Simulation summary

r2SCAN+rVV10 predicts that the (11-20) facet of KCuSe (P63/mmc, no. 194) has a surface energy γ of 0.52 J/m^2. DFT-r2SCAN gives the (110) surface of Y4CoPd (C2/c) (12.7 Å film) a surface energy γ of 0.92 J/m^2. DFT-PBEsol predicts that the (110) facet of Al2CO (I-42d, no. 122) (7.8 Å film) has a surface energy γ of 2.01 J/m^2. DFT-r2SCAN gives the (001) facet of Mg2IrGa3 (Cmcm, no. 63) a surface energy γ of 0.83 J/m^2.